First-principles data

At the rev-vdW-DF2 level, NaMgAs [No. 129] shows a density of 2.95 g/cm³.
According to r²SCAN, Mg2Ni3O8 [C2/m] (no spin) has a density of 4.68 g/cm³ and a cohesive energy of 4.65 eV/atom.
According to r²SCAN, LuFe4Ga8 [I4/mmm] has a density of 8.37 g/cm³, a cohesive energy of 3.74 eV/atom and a states at Fermi level of 0.502 per eV per atom.
According to r²SCAN, LuTa<sub>2</sub>VB<sub>8</sub> [No. 191] has a density of 10.19 g/cm³, a cohesive energy of 7.00 eV/atom and a states at Fermi level of 0.22 per eV per atom.
According to GGA-PBE, Rb<sub>2</sub>Hg [No. 225] has a density of 3.43 g/cm³, an energy above competing phases of 23 meV/atom, a cohesive energy of 0.72 eV/atom and a states at Fermi level of 0.32 per eV per atom.
According to r²SCAN, NaBa<sub>4</sub>Bi<sub>3</sub>O<sub>11</sub> [No. 107] has a density of 7.21 g/cm³, an energy above competing phases of 13 meV/atom and a cohesive energy of 4.53 eV/atom.
According to r2SCAN+rVV10, Ac<sub>3</sub>GaBr<sub>3</sub> [No. 221] has a density of 6.45 g/cm³, an energy above competing phases of 26 meV/atom, a cohesive energy of 4.25 eV/atom and a states at Fermi level of 0.21 per eV per atom.
According to r2SCAN+rVV10, Pd<sub>3</sub>Se<sub>5</sub>Cl [No. 2] has a density of 6.31 g/cm³, an energy above competing phases of 24 meV/atom and a cohesive energy of 3.51 eV/atom.
At the r2SCAN+rVV10 level, Na<sub>4</sub>TiFe<sub>2</sub>As<sub>4</sub> [No. 121] shows a density of 3.98 g/cm³, an energy above competing phases of 65 meV/atom and a cohesive energy of 3.37 eV/atom.
At the r2SCAN+rVV10 level, BaUMoO<sub>7</sub> [No. 63] shows a density of 7.01 g/cm³, an energy above competing phases of 71 meV/atom and a cohesive energy of 6.32 eV/atom.
According to r²SCAN, ZrNb<sub>5</sub>Ga<sub>2</sub> [No. 115] has a density of 8.14 g/cm³, an energy above competing phases of 111 meV/atom, a cohesive energy of 5.66 eV/atom and a states at Fermi level of 1.17 per eV per atom.
At the r²SCAN level, AcNiSi<sub>3</sub> [No. 107] shows a density of 6.84 g/cm³, an energy above competing phases of -9 meV/atom, a cohesive energy of 5.02 eV/atom and a states at Fermi level of 0.22 per eV per atom.